[a learned potential, harmonic, at constant volume, on a structure that the potential relaxed and DFT didn't] GaBe2LiTe4 (I-42m, tetragonal): lattice specific heat C_v at 298 K (harmonic phonons, ML potential) = 174.4 J/(mol K)
[a learned potential, harmonic, at constant volume, without any electrons' part, on a structure that the potential relaxed and DFT didn't] Ag2NOF7 (P1), element: O: lattice specific heat C_v at 298 K (harmonic phonons, ML potential) = 224 J/(mol K)
[a learned potential, harmonic, at constant volume, on a structure that the potential relaxed and DFT didn't] InBeCdAgTe4 (I-4, tetragonal): lattice specific heat C_v at 298 K (harmonic phonons, ML potential) = 187.2 J/(mol K)
[a learned potential, harmonic, at constant volume, without any electrons' part, on a structure that the potential relaxed and DFT didn't] Ni3PdSb3 (R-3m): lattice specific heat C_v at 298 K (harmonic phonons, ML potential) = 165.9 J/(mol K)
[a learned potential, harmonic, at constant volume, without any electrons' part, on a structure that the potential relaxed and DFT didn't] Ce3SbAs2 (Immm, orthorhombic), element: Sb: lattice specific heat C_v at 298 K (harmonic phonons, ML potential) = 145.2 J/(mol K)
[a learned potential, harmonic, at constant volume, without any electrons' part, on a structure that the potential relaxed and DFT didn't] Bi15SbO24 (P1, triclinic): lattice specific heat C_v at 298 K (harmonic phonons, ML potential) = 824 J/(mol K)
[a learned potential, harmonic, at constant volume, on a structure that the potential relaxed and DFT didn't] NiAs-type titanium monoantimonide (TiSb): lattice specific heat C_v at 298 K (harmonic phonons, ML potential) = 46.8 J/(mol K)
[PET-MAD, harmonic, at constant volume, on a structure that the potential relaxed and DFT didn't] InY3N4 (R-3m, rhombohedral): lattice specific heat C_v at 298 K (harmonic phonons, ML potential) = 167.2 J/(mol K)
[a learned potential, harmonic, at constant volume, without any electrons' part, on a structure that the potential relaxed and DFT didn't] Zn6Ba2Ge3 (P-62m, hexagonal): lattice specific heat C_v at 298 K (harmonic phonons, ML potential) = 265 J/(mol K)
[PET-MAD, harmonic, at constant volume, on a structure that the potential relaxed and DFT didn't] NbSn2SiS6 (P1, triclinic): lattice specific heat C_v at 298 K (harmonic phonons, ML potential) = 223 J/(mol K)
[a learned potential, harmonic, at constant volume, without any electrons' part, on a structure that the potential relaxed and DFT didn't] Cd5Ag6La (I4_1/a, tetragonal), element: La: lattice specific heat C_v at 298 K (harmonic phonons, ML potential) = 293 J/(mol K)
[PET-OMat, harmonic, at constant volume, on a structure that the potential relaxed and DFT didn't] W2TiCoS6 (Pmmn, orthorhombic): lattice specific heat C_v at 298 K (harmonic phonons, ML potential) = 216 J/(mol K)